Task: estimate the MEAM (force field) result for Ti5Co in R-3m (remark: doubtful: it relaxed to a cell whose proportions differ from the given one's by over 8%).
Answer: cell volume V (hexagonal axes, Z = 3) 290.5 Å³

Task: estimate the CHGNet 0.3.0 (machine-learned potential) result for rhombohedral TlGeI3 in R3m, rhombohedral.
Answer: unit cell volume (hexagonal axes) 852.4 Å³, number of formula units Z 3 and volume per atom 56.83 Å³

Task: estimate the SevenNet-0 (machine-learned potential) result for rhombohedral NiFe2CrTi4 in R3m, rhombohedral.
Answer: cell volume V (hexagonal axes) 318.6 Å³, number of formula units Z 3 and volume per atom 13.27 Å³

Q: What does r²SCAN+rVV10 give for rock-salt ScSe in Fm-3m?
A: The volume of the unit cell is 161.0 Å³ and the number of atoms in the cell is 8.

Task: estimate the PBEsol result for cubic La4P3Se in Pm-3m, cubic.
Answer: unit cell volume (Z = 1) 214.1 Å³ and volume per atom 26.77 Å³

Q: What does PBEsol give for orthorhombic Ca3SiO in Imma, orthorhombic?
A: The conventional cell volume is 406.5 Å³, the number of atoms in the cell is 20 and the volume per atom is 20.32 Å³.

Task: estimate the PET-OMat-S (machine-learned potential) result for monoclinic CoPd2TiSi4 in Pm, monoclinic.
Answer: volume of the unit cell (Z = 1) 112.1 Å³ and volume per atom 14.02 Å³

Q: What does r2SCAN give for hexagonal ScCsCl3 in P63/mmc, hexagonal?
A: The unit-cell volume is 568.4 Å³ and the number of atoms in the cell is 20.

Q: What does r2SCAN give for YNi4Si in Cmmm?
A: The volume of the conventional unit cell (12 atoms) is 159.6 Å³.

Q: What does PBEsol give for EuMg5 in P6/mmm?
A: The unit cell volume is 157.7 Å³ and the number of atoms in the cell is 6.

Task: estimate the PBE result for hexagonal Co18Mn3Ho5B4 in P6/mmm, hexagonal.
Answer: cell volume 378.0 Å³ and number of atoms in the cell 30

Task: estimate the r2SCAN result for Ta5Nb3Mn4In4 in I4mm.
Answer: unit cell volume 543.1 Å³ and number of atoms in the cell 32

Q: What does r2SCAN give for monoclinic VFeTe2 in P21/c, monoclinic?
A: The volume of the conventional unit cell is 401.9 Å³ and the number of formula units Z is 4.

Task: estimate the PET-OMat-S (machine-learned potential) result for hexagonal Al3Ir in P63/mmc, hexagonal.
Answer: cell volume V 125.1 Å³ and number of formula units Z 2

Task: estimate the AM05 result for monoclinic InSb2Se4Br in C2/m, monoclinic.
Answer: unit cell volume 894.1 Å³ and number of formula units Z 4

Task: estimate the r2SCAN result for cubic NbFe2Ge in Fm-3m, cubic.
Answer: unit cell volume 211.0 Å³ and number of formula units Z 4

Task: estimate the PBE result for rhombohedral AlGa3P4 in R3m, rhombohedral.
Answer: conventional cell volume (hexagonal axes) 509.3 Å³, number of formula units Z 3 and volume per atom 21.22 Å³

Q: What does r2SCAN give for SiNF in Pca21?
A: The volume of the conventional unit cell is 143.8 Å³ and the number of atoms in the cell is 12.

Task: estimate the r²SCAN+U+rVV10 result for orthorhombic MnBrCl in Pmn21, orthorhombic.
Answer: cell volume (6 atoms) 145.7 Å³

Task: estimate the PBEsol result for monoclinic SnCuInS3 in P21/m, monoclinic.
Answer: unit-cell volume 238.6 Å³, number of formula units Z 2 and volume per atom 19.89 Å³

Q: What does r2SCAN give for hexagonal Au3Y3Li2 in P63/mcm, hexagonal?
A: The volume of the conventional unit cell (Z = 2) is 355.4 Å³ and the volume per atom is 22.21 Å³.

Task: estimate the PET-MAD-S 1.6 (machine-learned potential) result for orthorhombic GeO2 in C2221, orthorhombic.
Answer: cell volume V (24 atoms) 387.3 Å³

Task: estimate the PBEsol result for orthorhombic Ga2Pt4HfMg in Amm2, orthorhombic.
Answer: unit-cell volume (Z = 2) 257.1 Å³

Q: What does HSE06 give for monoclinic BaF2 in P21/m, monoclinic?
A: The unit cell volume is 462.2 Å³ and the number of formula units Z is 8.